DFT results

DFT-r2SCAN predicts that Sc3SbSe2 (space group C2/c) has a unit cell volume of 529.4 Å³ and a number of formula units Z of 4.